Calculations on Ba1 Ge3 Pt3 [Pm-3n] with r²SCAN yield a 5d-projected local density of states at the Fermi level per eV per barium atom of 0.56, a 5d-projected local density of states at the Fermi level per eV per platinum atom of 0.26, a 4s-projected local density of states at the Fermi level per eV per germanium atom of 0.060 and a 4p-projected local density of states at the Fermi level per eV per germanium atom of 0.51.

Calculations on Ba4 Rh1 Sb1 [C2/c] with r²SCAN yield a 5d-projected local density of states at the Fermi level per eV per barium atom of 0.66, a 4d-projected local density of states at the Fermi level per eV per rhodium atom of 0.20, a 5s-projected local density of states at the Fermi level per eV per antimony atom of 0.013 and a 5p-projected local density of states at the Fermi level per eV per antimony atom of 0.13.

With r²SCAN, we obtain for Ni4Pt7 [P-1] a 3d-projected local density of states at the Fermi level per eV per nickel atom of 0.91 and a 5d-projected local density of states at the Fermi level per eV per platinum atom of 0.68.

With r²SCAN, we obtain for Ag1 C1 Cr1 Y2 [P4/mmm] a 4d-projected local density of states at the Fermi level per eV per yttrium atom of 0.46, a 3d-projected local density of states at the Fermi level per eV per chromium atom of 0.31, a 4d-projected local density of states at the Fermi level per eV per silver atom of 0.049 and a 2p-projected local density of states at the Fermi level per eV per carbon atom of 0.077.

Calculations on B1 Co1 La1 [P4/nmm] with r2SCAN+rVV10 yield a 5d-projected local density of states at the Fermi level per eV per lanthanum atom of 0.84, a 4f-projected local density of states at the Fermi level per eV per lanthanum atom of 0.077, a 3d-projected local density of states at the Fermi level per eV per cobalt atom of 0.34 and a 2p-projected local density of states at the Fermi level per eV per boron atom of 0.14.

With r²SCAN, we obtain for Ag2 F1 Pd1 [P4/mmm] a 4d-projected local density of states at the Fermi level per eV per palladium atom of 0.46, a 4d-projected local density of states at the Fermi level per eV per silver atom of 0.045 and a 2p-projected local density of states at the Fermi level per eV per fluorine atom of 0.039.

With r²SCAN, we obtain for P2 Pd5 Sr2 [P4/mmm] a 4d-projected local density of states at the Fermi level per eV per strontium atom of 0.25, a 4d-projected local density of states at the Fermi level per eV per palladium atom of 0.25 and a 3p-projected local density of states at the Fermi level per eV per phosphorus atom of 0.37.

With r²SCAN, we obtain for Ag1 Mg4 Pd1 Rh2 [R-3m] a 4d-projected local density of states at the Fermi level per eV per rhodium atom of 0.25, a 4d-projected local density of states at the Fermi level per eV per palladium atom of 0.13 and a 4d-projected local density of states at the Fermi level per eV per silver atom of 0.040.